Sr4TaO6 (space group I4/mcm) was studied in DFT-r2SCAN, where its smallest principal value of ħω_p equals 0.10 eV, its second-highest principal plasma energy divided by the highest equals 1, its flat-surface absorptance averaged over the solar spectrum equals 66 %, its T_vis (daylight, 10 nm thick film) equals 96 %, its Q_LSP (−ε′/ε″) at 633 nm equals 0.00 and its R(633 nm) equals 1 %.